DFT results

PET-MAD-S 1.6+D3(BJ) (machine-learned potential) predicts that a 2D slab of alpha-HfNCl (1 layer) has a cleaving energy of 0.22 J/m2.

PBE+D3(BJ) gives a 2D slab of CNH<sub>6</sub>F (space group R3m) (1 layer) a cleaving energy of 0.28 J/m2.

rVV10 gives a 2D slab of GeSb<sub>2</sub>Se<sub>2</sub>Te<sub>2</sub> (space group Cm) (2 layers) a cleaving energy of 0.52 J/m2.

rev-vdW-DF2 gives a 2D slab of r-BN (4 layers) a cleaving energy of 0.39 J/m2.

PBE+D3(BJ) gives a 2D slab of Sn<sub>3</sub>GeS<sub>8</sub> (space group P2/m) (1 layer) a cleaving energy of 0.33 J/m2.

PBE+D3(BJ) predicts that a 2D slab of SnPt<sub>4</sub>Se<sub>10</sub> (tin platinum selenide) (space group C2/m) (1 layer) has a cleaving energy of 0.55 J/m2.

PBE+D3(BJ) predicts that a 2D slab of ZnSe (zinc selenide) (space group P4/nmm) (4 layers) has a cleaving energy of 0.40 J/m2.

SevenNet-0+D3(BJ) (machine-learned potential) gives a 2D slab of SbAsO<sub>4</sub> (space group P2<sub>1</sub>/m) (2 layers) a cleaving energy of 0.53 J/m2.

PBE+D3(BJ) predicts that a 2D slab of HfPt<sub>2</sub>SSe<sub>5</sub> (space group Cm) (2 layers) (remark: doubtful: the cells may differ in a second way, such as a distortion that only some of them made, so their differences needn't come from the stated change) has a cleaving energy of 0.48 J/m2.

r²SCAN+rVV10 predicts that a 2D slab of alpha-Hg<sub>2</sub>MoO<sub>4</sub> (1 layer) has a cleaving energy of 0.66 J/m2.

PET-OMat-S+D3(BJ) (machine-learned potential) gives a 2D slab of ZnPS<sub>3</sub> (space group C2/m) (2 layers) a cleaving energy of 0.32 J/m2.

r²SCAN+D3(BJ) predicts that a 2D slab of 1T-HfS<sub>2</sub> (space group P-3m1) (3 layers) has a cleaving energy of 0.35 J/m2.

optB88-vdW gives a 2D slab of 1T-TiSe<sub>2</sub> (space group P-3m1) (5 layers) a cleaving energy of 0.43 J/m2.

PBE+D3(BJ) predicts that a sheet of Bi2Sb2Se3Te3 (space group C2/m) (2 layers) has a cleaving energy of 0.45 J/m2.

r²SCAN+D3(BJ) gives a sheet of Th2SeS5 (space group Pm) (2 layers) a cleaving energy of 0.29 J/m2.

LDA predicts that a sheet of HfZrSe4 (space group P21/m) (1 layer) has a cleaving energy of 0.32 J/m2.

rVV10 predicts that a 2D slab of CoC<sub>2</sub>N<sub>2</sub>S<sub>2</sub> (space group C2/m) (2 layers) has a cleaving energy of 0.32 J/m2.

PET-OMat-S+D3(BJ) (machine-learned potential) predicts that a 2D slab of rhombohedral MoS<sub>2</sub> (3 layers) has a cleaving energy of 0.48 J/m2.

r²SCAN+D3(BJ) gives a 2D slab of Pt<sub>4</sub>Tl<sub>2</sub>Bi<sub>3</sub>I<sub>3</sub> (platinum thallium bismuth iodide) (space group Cm) (2 layers) a cleaving energy of 0.45 J/m2.

PET-OMat-S+D3(BJ) (machine-learned potential) predicts that a 2D slab of SnO (tin oxide) (space group Pmn2<sub>1</sub>) (2 layers) has a cleaving energy of 0.41 J/m2.

PBE+D3(BJ) gives a sheet of α-TiCl3 (space group R-3) (1 layer) a cleaving energy of 0.23 J/m2.

r²SCAN+D3(BJ) gives a sheet of 2H-NbS2 (space group P63/mmc) (4 layers) a cleaving energy of 0.46 J/m2.

LDA predicts that a 2D slab of 3R graphite (C) (1 layer) has a cleaving energy of 0.15 J/m2.

rev-vdW-DF2 gives a sheet of α-GeSe (space group Pnma) (3 layers) a cleaving energy of 0.50 J/m2.